PBEsol+DMFT run on orthorhombic CoCu3Ni (Imm2), 10 GPa finished: Sommerfeld coefficient γ = 44.070 mJ/(mol K²)
PBEsol+DMFT run on C40 VSi2 (P6422) finished: Sommerfeld coefficient γ = 6.924 mJ/(mol K²) [measured: Sommerfeld coefficient 6.06 mJ/(mol K²) (low-temperature specific heat)]
PBEsol+DMFT run on monoclinic CoNi4Pd (C2/m) finished: Sommerfeld coefficient γ = 162.42 mJ/(mol K²)
PBEsol+DMFT run on monoclinic SeSn2TaTe7V (Pm), 4 GPa finished: Sommerfeld coefficient γ = 13.88 mJ/(mol K²)
PBEsol+DMFT run on Ir3Ru (Fmmm) finished: Sommerfeld coefficient γ = 9.244 mJ/(mol K²)
PBEsol+DMFT run on triclinic F5O2Pd (P1), ε_[001] = -1.2%, uniaxial finished: Sommerfeld coefficient γ = 35.784 mJ/(mol K²)
PBEsol+DMFT run on tetragonal Ca2LuNi7P3 (I-4m2), lattice fixed to that of Ca2LuPt7P3 finished: Sommerfeld coefficient γ = 37.71 mJ/(mol K²)
PBEsol+DMFT run on VRuIrGa (F-43m), (110) surface, 4.2 Å film finished: Sommerfeld coefficient γ = 6.736 mJ/(mol K²)
PBEsol+DMFT run on orthorhombic Al3Co4Ga (Pmmm) finished: Sommerfeld coefficient γ = 9.800 mJ/(mol K²)
PBEsol+DMFT run on Ti3AlC (Pm-3m) finished: Sommerfeld coefficient γ = 7.590 mJ/(mol K²)
PBEsol+DMFT run on Co2NiGa3 (P4/mmm), (110) surface, 3.9 Å film finished: Sommerfeld coefficient γ = 65.94 mJ/(mol K²)
PBEsol+DMFT run on trigonal MoRu9W2 (P-3m1) finished: Sommerfeld coefficient γ = 28.93 mJ/(mol K²)
PBEsol+DMFT run on cubic Fe2GaTi (Fm-3m), biaxial ε_∥ = +1.5%, (001) plane finished: Sommerfeld coefficient γ = 25.392 mJ/(mol K²)
PBEsol+DMFT run on Zr2CoNi (P21/m), at 12 GPa finished: Sommerfeld coefficient γ = 8.672 mJ/(mol K²)
PBEsol+DMFT run on hexagonal Al2Cu3Ti (P6_3/mmc) finished: Sommerfeld coefficient γ = 9.090 mJ/(mol K²)
PBEsol+DMFT run on Cr3Fe5 (Cmmm), -2% biaxial strain in the (001) plane finished: Sommerfeld coefficient γ = 50.448 mJ/(mol K²)
PBEsol+DMFT run on Mo, biaxial ε_∥ = -0.8%, (110) plane finished: Sommerfeld coefficient γ = 1.522 mJ/(mol K²) [measured: unstrained Mo (Im-3m): Sommerfeld coefficient 1.83 mJ/(mol K²)]
PBEsol+DMFT run on tetragonal Lu3Ni2Pd (P4/mmm) finished: Sommerfeld coefficient γ = 8.604 mJ/(mol K²)
PBEsol+DMFT run on rhombohedral Mg2Ti3 (R-3m), biaxial ε_∥ = -0.8%, (0001) plane finished: Sommerfeld coefficient γ = 37.065 mJ/(mol K²)
PBEsol+DMFT run on tetragonal Fe4MoV5 (P4/mmm), (110) slab, 4.1 Å thick layer finished: Sommerfeld coefficient γ = 58.85 mJ/(mol K²)
PBEsol+DMFT run on TaTiSi2P2 (P4mm) finished: Sommerfeld coefficient γ = 3.642 mJ/(mol K²)
PBEsol+DMFT run on cubic Fe9S8 (Fm-3m) finished: Sommerfeld coefficient γ = 304.0 mJ/(mol K²)
PBEsol+DMFT run on Ta3TiMn8Ga4 (Pm-3m) finished: Sommerfeld coefficient γ = 151.94 mJ/(mol K²)
PBEsol+DMFT run on orthorhombic MnRu5 (Amm2) finished: Sommerfeld coefficient γ = 16.320 mJ/(mol K²)